amorphous Si–N (65 at.% Si and 35 at.% N, ρ = 2.270 g/cm³) / r2SCAN+rVV10 (remark: a learned potential made the glass) / Young's modulus 130.859 GPa / mean coordination 3.570 / mean bond length 2.031 Å / formation energy -0.440 eV/atom / pressure -5.884 GPa
SrY₃Zn₄ (space group P4/mmm, #123), neutral Sr_Y defect (site 1 of 3), 32-atom cell / HSE06 / density of states within about 0.4 eV of the Fermi level 0.582 states/eV per atom
AgAl₅Te₈ (space group P4̄2m, #111), conduction electrons / r2SCAN + SOC / Seebeck coefficient at 900 K (doping 1e+18 per cm³) -684 μV/K / Seebeck coefficient at 900 K (doping 1e+19 per cm³) -492 μV/K / Seebeck coefficient at 900 K (doping 1e+20 per cm³) -299 μV/K / Seebeck coefficient at 900 K (doping 1e+21 per cm³) -130 μV/K
La₂RhPt₃Al₄ (space group P4̄m2, #115) / r2SCAN / shear modulus 34.3 GPa / Young's modulus 94.4 GPa / Poisson ratio 0.38 / density 9.27 g/cm³ / hydrostatic bulk modulus 127 GPa / universal anisotropy index 0.38